Simulation summary

ringwoodite (Mg2SiO4) was studied in DFT (r2SCAN), where its minimum silicon–oxygen bond distance d_min equals 1.66 Å and its minimum magnesium–oxygen bond distance d_min equals 2.06 Å.
TiSi(101)/Si(001) interface with Sc substituted for Ti (1.69×10¹⁴ atoms/cm²) was studied in hybrid DFT (HSE06) (remark: an idealized interface; the same calculation in r2SCAN failed its lab check), where its barrier height for electrons (ΦB,n) equals 0.59 eV and its p-type Schottky barrier height equals 0.57 eV.
Within DFT (r2SCAN), Y2CoRuAl in Imm2 is found to have a formation enthalpy of -0.40 eV atom⁻¹.
Hf3C2 in R-3m was studied in DFT (r2SCAN), where its carbon electric field gradient (Vzz) equals 0.41 ×10²¹ V/m² and its electric field gradient asymmetry η at the carbon nucleus equals 0.00.
Within r²SCAN+rVV10, Zr4CTe5 in C2/m is found to have a N_4d(EF) of Zr in states/(eV·Zr atom) of 0.76, a N_2p(EF) of C in states/(eV·C atom) of 0.056, a N_5s(EF) of Te in states/(eV·Te atom) of 0.006 and a N_5p(EF) of Te in states/(eV·Te atom) of 0.40.
Substitutional Bi on the Te site (BiTe) (next to 2 Cd and 2 Hg) in Cd5Hg3Se6Te2 in P1 (substitution level 1/4) was studied in DFT (r2SCAN), where its unit-cell edge length a equals 4.381 Å, its b lattice parameter equals 10.00 Å, its unit-cell parameter c equals 11.70 Å, its average bond length at the dopant site (4 nearest neighbors) equals 2.828 Å and its relative change in volume per atom equals 0.359 %.
Ge2Te2S in Cmc21 was studied in r²SCAN+rVV10 (remark: has imaginary modes; without LO-TO splitting), where its highest-frequency Γ mode without LO–TO splitting equals 287 cm-1.
Co4NiAg3 in R-3m was studied in PET-OMat-S (machine-learned potential) (remark: without LO-TO splitting), where its highest-frequency Γ mode without LO–TO splitting equals 280 cm-1.